First-principles data

Zn3SbI3 (Pm), carriers: both by HSE06 → HSE06 minimum direct CB1–CB2 splitting near the CBM 0.21 eV, min[E_CB2(k) − E_CB1(k)] for k near the CBM (HSE06, up to 5 eV) 0.21 eV, HSE06 hole effective mass along the lightest direction 0.13 m₀, mh* in the heaviest direction (HSE06) 1.75 m₀, hole density-of-states effective mass (HSE06) 0.56 m₀, assured hole density-of-states effective mass (HSE06) 0.56 m₀
KDy2CuO4 (P2/m) by r2SCAN+U → density ρ 6.50 g/cm3, energy relative to the most stable decomposition products 77 meV atom⁻¹
Ba2PbTiO6 (Fm-3m), (001) biaxial strain, ε = +3% by vdW-DF-C09 → hole effective mass (harmonic mean over directions) 1.263 m₀, E_strain 21.96 meV atom⁻¹, mean biaxial stress (tension positive) 7.780 GPa
antifluorite K2PtCl6 by r2SCAN+rVV10 with HSE06 band edges (remark: only lower bounds) → n-type doping limit below the CBM -0.37 eV
Mg contact on InAlP2 (001) by r2SCAN → γ_int -0.11 J m⁻²
Na2PbVCl8 (P2/m) by HSE06 → computed direct gap Eg^dir 0.73 eV, computed fundamental gap including spin–orbit effects 0.73 eV
wolframite-type MgWO4 (P2/c), native Mg interstitial, defect formation energy minimized over growth conditions by r2SCAN with HSE06 band edges (remark: further charges may be stable) → defect formation energy ΔHD,q (q = +2, EF = EV) -5.44 eV, defect formation energy ΔHD,q (q = +1, EF = EV) -1.53 eV, defect formation energy ΔHD,q (q = 0, EF = EV) 2.52 eV
ordered AgIn0.5Al0.5 (C2/m) by r2SCAN → ωp 8.00 eV, vF,rms 12.1 ×10⁵ m/s, ρ0λ product 9.73 ×10⁻¹⁶ Ω m², ħω_p,min 6.74 eV, largest principal plasma frequency 8.95 eV, electrical resistivity times electron mean free path (ρ·λ) for transport along the best axis 8.21 ×10⁻¹⁶ Ω m²
KSrFeCmO6 (F-43m) by r2SCAN+U → orbital-resolved DOS at EF for Sr 4d (eV⁻¹ per Sr atom) 0.001, orbital-resolved DOS at EF for Fe 3d (eV⁻¹ per Fe atom) 0.001, Cm 6d partial density of states at the Fermi level per eV per Cm atom 0.00, Cm 5f partial density of states at the Fermi level per eV per Cm atom 0.12, orbital-resolved DOS at EF for O 2p (eV⁻¹ per O atom) 0.044
La2Zn17 (01-12) (R-3m), terminated by a half-occupied layer of Zn, with La beneath by r2SCAN → half the trace of the surface stress tensor (tensile positive) 1.0 N/m
CaRu2As2 (I4/mmm) by SCAN → mean density of states in a window of roughly ±0.2 eV centred on EF 0.282 states/eV per atom
Al2Se3S2 (Cm), -2% uniaxial strain along [010] by HSE06 → computed lowest direct band-gap energy E_dir 2.909 eV, E_strain 2.777 meV atom⁻¹, axial stress under uniaxial loading (tensile positive) -1.776 GPa
Pd12AlSb3 (P4/mmm) by r2SCAN → ε2 at 0.5 eV excluding the intraband (Drude) term 38, ε2 at 0.75 eV excluding the intraband (Drude) term 31, ε2 at 1 eV excluding the intraband (Drude) term 39, ε2 at 1.25 eV excluding the intraband (Drude) term 37, ε2 at 1.5 eV excluding the intraband (Drude) term 40, ε2 at 2 eV excluding the intraband (Drude) term 33
LiSrGaN2 (C2/m), temperature: 300 K by r2SCAN → median heat-carrier MFP 45 nm, median vg of heat-carrying phonons 3.2 km s⁻¹, κ-weighted median phonon relaxation time 11 ps
Zr6CoRh5 (Immm) by r2SCAN → mean Bader effective charge QB of Zr 1.54 e, mean Bader effective charge QB of Co -0.96 e, mean Bader effective charge QB of Rh -1.66 e
Mg2Co3Ga (R-3m), (0001) biaxial strain, ε = +1% by HSE06 (remark: doubtful) → E_strain 2.155 meV atom⁻¹, mean biaxial stress (tension positive) 2.192 GPa